{"compound": "Ir₃In deposited on a-HfO₂", "method": "r²SCAN with HSE06 band edges", "remark": "a learned potential made the glass; doubtful", "p-type barrier height [eV]": 3.55}
{"compound": "Zr3Ti on amorphous ZrO2", "method": "r²SCAN with HSE06 band edges", "remark": "a learned potential made the glass; doubtful", "p-type barrier height [eV]": 4.186}